DFT results

intermetallic SrRu$_{2}$Sn$_{2}$ [I4/mmm] / PBEsol / volume of the unit cell (Z = 2): 223.8 Å³
FeCl$_{3}$ (iron chloride) [P$\bar{1}$] / r2SCAN+rVV10 / volume of the unit cell: 362.1 Å³ / number of atoms in the cell: 16
HfGeO4 [I41/amd] / SevenNet-l3i5 (machine-learned potential) / volume of the unit cell: 283.8 Å³ / number of atoms in the cell: 24
ScIn2Al [I-4m2] / LDA / volume of the unit cell: 160.6 Å³ / number of atoms in the cell: 8
3R-WSe$_{2}$ / GFN1-xTB (tight binding) (remark: doubtful: it relaxed to a cell whose proportions differ from the given one's by over 8%) / volume of the unit cell (hexagonal axes): 168.7 Å³ / number of formula units Z: 3 / volume per atom: 18.75 Å³
ZnSiO$_{3}$ [Amm2] / r2SCAN / volume of the unit cell (10 atoms): 129.3 Å³
RbAgCl$_{2}$ (rubidium silver chloride) [P$\bar{3}$m1] / PBE / volume of the unit cell (4 atoms): 113.9 Å³
Se$_{2}$S [P2$_{1}$] / HSE06+D3 / volume of the unit cell (Z = 2): 178.6 Å³
ZnSnAl$_{4}$O$_{8}$ (zinc tin aluminum oxide) [C2/m] / PET-OMAD-S (machine-learned potential) / volume of the unit cell (Z = 2): 295.0 Å³
tetragonal MoO$_{2}$ / SevenNet-0 (machine-learned potential) / volume of the unit cell (6 atoms): 73.15 Å³
C$_{10}$H$_{12}$As$_{2}$O$_{4}$ [P$\bar{1}$] / r2SCAN+D3(BJ) / volume of the unit cell: 300.2 Å³ / number of formula units Z: 1
AlGa$_{3}$N$_{4}$ (aluminum gallium nitride) [P3m1] / PBEsol / volume of the unit cell: 89.12 Å³ / number of atoms in the cell: 8